Calculated properties

crystal	space group	case	theory	formation energy [eV atom⁻¹]
lithium manganese bromide Li2MnBr4	Cmmm	-	r²SCAN+U	-1.5
yttrium oxide Y4O3	I4/mmm	-	OFR2	-2.5
SrPoO3·H2O	P2_1/c	-	r²SCAN+rVV10	-1.7
V2GaC MAX phase	-	-	r²SCAN	-0.6
CsLaS2O8	P-3m1	-	DFT-LDA	-2.4
tin rhenium sulfide SnReS4	C2/m	-	r²SCAN+rVV10	-0.5
TeAsI	P2_1/m	ultrathin sheet, 1 ML	MACE-MPA-0+D3(BJ) (machine-learned potential)	-0.2
intermetallic Cr12Co3Ru	Fm-3	-	SevenNet-0 (machine-learned potential)	-0.1